First-principles data

With HSE, we obtain for InHfF$_{7}$ (space group Cmcm, orthorhombic) a theoretical band gap E$_{g}$ of 7.39 eV.